[r2SCAN] Ag2HfS3 [Cmce]: conventional cell volume = 975.8 Å³, number of formula units Z = 8
[r2SCAN] ordered Mg₀.₂₅Zn₀.₇₅O [P4̄3m, no. 215]: conventional cell volume (8 atoms) = 94.40 Å³